DFT results

At the r2SCAN level, fcc zirconium shows a unit cell volume (4 atoms) of 93.07 Å³ and a volume per atom of 23.27 Å³.
According to r2SCAN, Ni3In (P63/mmc) has a unit cell volume (Z = 2) of 101.5 Å³ and a volume per atom of 12.69 Å³.
At the r2SCAN level, Au2PtNi (P2/m) shows a unit cell volume (4 atoms) of 61.93 Å³.
At the r2SCAN level, Ir2RhMn (P4/mmm) shows a unit cell volume of 55.36 Å³ and a number of atoms in the cell of 4.
At the HSE06 level, Ga2ZnGeN4 (P-42m) shows a unit cell volume of 90.56 Å³ and a number of atoms in the cell of 8.
At the rVV10 level, hcp magnesium shows a unit cell volume of 45.06 Å³ and a number of atoms in the cell of 2.
According to PET-OMAD-S (machine-learned potential), AgBSi (P6_3/mmc) has a unit cell volume of 83.29 Å³ and a number of atoms in the cell of 6.
At the PBEsol+D3(BJ) level, H5NBr2 (Imm2) shows a unit cell volume of 234.7 Å³ and a number of formula units Z of 2.